DFT results

With r2SCAN+rVV10 shifted to the HSE06 gap, we obtain for monoclinic Ba3ErSb3 (C2/c) (remark: 4f levels left out) a calculated E_onset − Eg of 0.29 eV, an optical absorption edge at 10 μm⁻¹ (direct transitions only) of 1.61 eV, a direct contribution to the absorption coefficient at 589 nm of 28 per μm and an ideal solar conversion efficiency of a 0.5 micron thick PV cell without phonon-assisted absorption of 18.0 %.
With r2SCAN, we obtain for tetragonal Sc5Mg4Al (P4/mmm) an imaginary part of the interband dielectric function at 3 eV of 7.4 and an imaginary part of the interband dielectric function at 5 eV of 8.3.